Calculated properties

| Crystal | Space group | Theory | Result |
|---|---|---|---|
| Ca4Ti2Ta3N9 | P2/m, no. 10 | PBEsol | volume of the unit cell 411.1 Å³; number of atoms in the cell 36 |
| MoReTe4 | P-6m2, no. 187 | rev-vdW-DF2 | volume of the unit cell (6 atoms) 152.9 Å³ |
| K2Sn2S3 | I2_13, no. 199 | r²SCAN+rVV10 | volume of the unit cell 875.0 Å³; number of atoms in the cell 28 |
| Cr3Hf2ZrN6 | Amm2 | PBEsol | volume of the unit cell (24 atoms) 246.5 Å³; volume per atom 10.27 Å³ |
| Hf5S | C2/m, no. 12 | MACE-MPA-0 (machine-learned potential) | volume of the unit cell (12 atoms) 250.8 Å³; volume per atom 20.90 Å³ |
| HfSi2N4 | R3m, no. 160 | GFN1-xTB (tight binding) | volume of the unit cell (hexagonal axes) 424.8 Å³; number of formula units Z 6 |
| LuGa2 | Cmmm, no. 65 | r²SCAN | volume of the unit cell 232.4 Å³; number of atoms in the cell 12; volume per atom 19.37 Å³ |
| In2GeSiO7 | Cm | PBEsol | volume of the unit cell (Z = 2) 273.8 Å³ |
| CsRb2InBr4 | P2/m, no. 10 | PET-OMat-S (machine-learned potential) | volume of the unit cell 349.2 Å³; number of atoms in the cell 8 |
| Cu2CdGeTe2S2 | C2, no. 5 | HSE06 | volume of the unit cell (16 atoms) 386.6 Å³ |
| AgScZr2Te6 | P312, no. 149 | r²SCAN | volume of the unit cell (Z = 1) 304.7 Å³ |
| CaBiFeO4 | Pc, no. 7 | r²SCAN+U | volume of the unit cell 599.8 Å³; number of atoms in the cell 42 |
| Remeika phase Sr3Ir4Sn13 | - | r²SCAN | volume of the unit cell (Z = 2) 962.0 Å³; volume per atom 24.05 Å³ |
| Lu2SnBr8 | P2, no. 3 | optB86b-vdW | volume of the unit cell 364.0 Å³; number of formula units Z 1; volume per atom 33.09 Å³ |
| CdSc2S4 | R-3m, no. 166 | rev-vdW-DF2 | volume of the unit cell (hexagonal axes) 441.0 Å³; number of atoms in the cell 21 |
| BiGaO3 | I4/m | optB86b-vdW | volume of the unit cell (40 atoms) 544.8 Å³; volume per atom 13.62 Å³ |
| ZnSn2SiO5 | P1, no. 1 | r²SCAN+rVV10 | volume of the unit cell (72 atoms) 1093 Å³ |
| Sc2Mn3Fe | Cmcm, no. 63 | r²SCAN | volume of the unit cell (Z = 4) 383.5 Å³; volume per atom 15.98 Å³ |
| MoAs2 | C2/m | HISS | volume of the unit cell (Z = 4) 195.9 Å³; volume per atom 16.32 Å³ |
| 4H hexagonal Ag | - | PBEsol | volume of the unit cell (4 atoms) 66.52 Å³ |
| Si2GeC | P-4m2 | GFN1-xTB (tight binding) | volume of the unit cell 65.22 Å³; number of atoms in the cell 4 |
| VMo4Ge3 | I4/mcm | PET-MAD-S 1.6 (machine-learned potential) | volume of the unit cell (32 atoms) 470.1 Å³ |
| CuInSnS4 | Imma | r²SCAN | volume of the unit cell 582.4 Å³; number of atoms in the cell 28 |
| Hf4Ta2In5 | C2/c, no. 15 | PBE | volume of the unit cell 958.5 Å³; number of formula units Z 4 |